We ran DFT (PBEsol) on Al3NiPt2 in P-4m2 and found that its unit cell volume is 98.14 Å³ and its number of atoms in the cell is 6.
When Mo3S5Se in P3m1 is calculated with rVV10, the unit-cell volume (9 atoms) is 170.0 Å³.
We ran r2SCAN+rVV10 on BSc5Se4 in I4/m and found that its volume of the unit cell is 385.0 Å³ and its number of formula units Z is 2.
When ZrNbMo2Si2 in Pmn21 is calculated with DFT (PBEsol), the conventional cell volume (Z = 2) is 190.1 Å³.
We ran DFT (r2SCAN) on Mg2ScZn in F-43m and found that its conventional cell volume (Z = 4) is 313.3 Å³.
We ran r2SCAN+rVV10 on Bi3S3Se3Y in C2/m and found that its conventional cell volume is 1110 Å³, its number of atoms in the cell is 40 and its volume per atom is 27.75 Å³.
When GeSiN2O in Cc is calculated with DFT (PBE), the unit cell volume (Z = 4) is 263.5 Å³.
When Ca4P2Se in R-3m is calculated with DFT (r2SCAN), the unit cell volume (hexagonal axes) is 576.7 Å³ and the number of atoms in the cell is 21.